Computed values

BaAuSi [P6$_{3}$/mmc] / r2SCAN+rVV10 / net moment per formula unit: 0.00 μB
Cu$_{4}$CoSi$_{2}$S$_{7}$ [C2] / r2SCANh (remark: not the ground state) / net moment per formula unit: 3.00 μB
half-Heusler lithium zinc arsenide [F$\bar{4}$3m] / HSEsol / net moment per formula unit: 0.00 μB
ilmenite iron(II) titanate [R$\bar{3}$] / r2SCAN / net moment per formula unit: 4.0 μB
Rh$_{4}$Fe [R$\bar{3}$m] / r2SCAN (remark: another spin order may be lower) / net moment per formula unit: 3.28 μB
Ru$_{6}$Co$_{4}$CuNi [P3m1] / r2SCAN (remark: another spin order may be lower) / net moment per formula unit: 8.22 μB
ScCo$_{2}$Zr [Fm$\bar{3}$m] / v2-sregTM / net moment per formula unit: 1.18 μB
Fe$_{2}$Ni [Immm] / PBEsol / net moment per formula unit: 5.78 μB